Calculated properties

rhombohedral NdAlO3(0001) deposited on trigonal SrSb2O6(11-20)
functional: r2SCAN+rVV10 with HSE06 band edges
remark: 4f levels left out
valence offset (film less substrate): 0.86 eV
conduction offset (film less substrate): 1.68 eV

Pnma YScO3(110) on R-3c TeO3(01-12)
functional: r2SCAN+rVV10 with HSE06 band edges
valence offset (film less substrate): 0.292 eV
conduction offset (film less substrate): 3.45 eV

trigonal SrZn2P2(0001) deposited on cubic HfO2(111)
functional: r2SCAN+rVV10 with HSE06 band edges
valence offset (film less substrate): 3.69 eV
conduction offset (film less substrate): -0.298 eV

F-43m TiNiSn(110) on Imma Zn2SnO4(010) [spinel (110)]
functional: r2SCAN+rVV10 with HSE06 band edges
valence offset (film less substrate): 2.38 eV
conduction offset (film less substrate): 0.156 eV